orthorhombic Cr₃Fe (No. 63) / r2SCAN (remark: doubtful) / unit cell volume (16 atoms): 196.3 Å³
orthorhombic Eu₂GeB₂O₈ (No. 60) / r2SCAN / unit-cell volume (52 atoms): 567.3 Å³
rhombohedral Ba₂SnTeO₆ (No. 148) / r²SCANh / unit-cell volume (hexagonal axes, Z = 3): 447.9 Å³
KLiCu2Br4 (I222) / r2SCAN / unit cell volume: 445.5 Å³ / number of formula units Z: 2
monoclinic Li₄CoCr₃O₈ (No. 10) / r²SCAN+U / conventional cell volume: 136.5 Å³ / number of atoms in the cell: 16
HfZrC2 (R-3m) / PET-OMat-S (machine-learned potential) / unit cell volume (hexagonal axes, 12 atoms): 153.5 Å³
tetragonal Zr₄CrS₄ (No. 87) / MACE-MPA-0 (machine-learned potential) / unit cell volume (18 atoms): 344.9 Å³
Sr4In2Hg6Sn3Ge5 (Fmm2) / r2SCAN / unit cell volume: 2113 Å³ / number of atoms in the cell: 80
tetragonal Cs₂TiClBr₅ (No. 107) / OFR2 / cell volume V: 582.6 Å³ / number of atoms in the cell: 18
rhombohedral PbTiS₂ (No. 166) / r2SCAN / unit-cell volume (hexagonal axes): 268.7 Å³ / number of formula units Z: 3
tetragonal Y₅Cd₄ (No. 139) / r2SCAN / volume of the conventional unit cell (18 atoms): 485.5 Å³
monoclinic Sb₂O₅ (antimony(V) oxide) (No. 15) / HSEsol / cell volume V (Z = 4): 313.9 Å³